When HfTa₅C₃O [R3̄m] is calculated with r2SCAN+rVV10, the theoretical density is 13.93 g/cc, the decomposition energy (negative if stable) is 84 meV atom⁻¹, the cohesive energy (E_coh) is 8.58 eV per atom and the DOS(EF) is 0.18 per eV per atom.
When RhCuAl₂ [P4/mmm] is calculated with phonons alone in PBEsol, at 300 K, the electron mean free path λ (300 K) is 16.3 nm.